Calculated properties

## Y3Pd2PtIn3 (P-62m)
r²SCAN results
average interband contribution to Im(ε) in the 800–2500 nm range: 26

## Au7In3 (P-1)
r²SCAN results
E_form: -0.1 eV per atom

## ordered RbZnAs0.5P0.5 (P-6m2), substitutional Ba on the Rb site, in the growth that favours it most
r²SCAN+rVV10 with HSE06 band edges results
defect formation energy at mid-gap: 0.45 eV

## Ca2Au15In2 (R-3m)
r²SCAN results
lightness in the CIE L*a*b* color space: 83
CIE a*: 4
CIE b*: 8
CIELAB chroma: 9

## Hf12Al3Sn (P4/mmm), neutral Hf vacancy (site 1 of 5), 32-atom cell, from the pure elements
r²SCAN results
defect formation energy: 2.1 eV

## Nb3B2 (P4/mbm)
r²SCAN results
thermal pressure slope ∂P_th/∂T along a at 300 K: 3.8 MPa/K
∂P_b/∂T at constant strain at 300 K: 3.8 MPa/K
compressive thermal stress along c per unit temperature rise in a fixed cell at 300 K: 3.8 MPa/K

## LiScTi2O6 (R3), neutral Li vacancy, 40-atom cell
GGA-PBEsol results
total magnetic moment per cell: 1 Bohr magnetons
largest single-site spin moment (m_max): 0.120 Bohr magnetons

## SrU(BO3)2 (R-3)
r²SCAN+U results
closest B–O contact distance: 1.38 Å
closest U–O contact distance: 2.27 Å
closest Sr–O contact distance: 2.55 Å

## Sc6Ir5Cu (Immm)
r²SCAN results
real part ε_1 of the complex permittivity for 633 nm light: -7.0
ε_2 at 633 nm: 12

## LaAsO4 (I41/a), at 300 K
r²SCAN results
phonon thermal conductivity (κ_ph): 6.3 W/(m K)
isotope-pure lattice thermal conductivity (LTC): 6.3 W/(m K)
lattice thermal conductivity κ_L for 100 nm grains: 4.5 W/(m K)
thermal diffusivity due to phonons: 2.7 mm²/s
volumetric heat capacity at constant volume: 2.33 MJ/(m³ K)
specific-heat-weighted anharmonic phonon linewidth in percent of frequency: 1.3

## Ag2Cr2AsS6 (C2/m)
r²SCAN with spin–orbit coupling results
m_orb(Cr) for M ∥ b: -0.022 Bohr magnetons

## RaZn2Si2O7 (Cmcm)
r²SCAN results
hole mass parallel to the c-axis: 1.4 m0
b-axis hole effective mass: 4.5 m0
m*_h,a: 4.8 m0